Computed values

crystal; space group; theory; compression modulus [GPa]
tetragonal AlPt3Fe2; P4/mmm, no. 123; r²SCAN; 213